## ZrRh₃In₂ [P4/mmm]
DFT-r2SCAN results
remark: elastically unstable
stiffness coefficient c11: 198 GPa
stiffness coefficient c12: 202 GPa
stiffness coefficient c13: 116 GPa
stiffness coefficient c33: 277 GPa
stiffness coefficient c44: 68.5 GPa
stiffness coefficient c66: 87.1 GPa

## Ba4PtAu2 [C2/m]
DFT-r2SCAN results
stiffness coefficient c11: 36.6 GPa
stiffness coefficient c12: 15.7 GPa
stiffness coefficient c13: 18.1 GPa
stiffness coefficient c22: 39.2 GPa
stiffness coefficient c23: 20.5 GPa
stiffness coefficient c33: 31.2 GPa

## MgFe₂PdO₆ [R3]
r2SCAN+U results
stiffness coefficient c15: 12.1 GPa

## Mg₃Ru [Pmmn]
DFT-r2SCAN results
stiffness coefficient c11: 167 GPa
stiffness coefficient c12: 33.8 GPa
stiffness coefficient c13: 56.3 GPa
stiffness coefficient c22: 138 GPa
stiffness coefficient c23: 58.8 GPa
stiffness coefficient c33: 117 GPa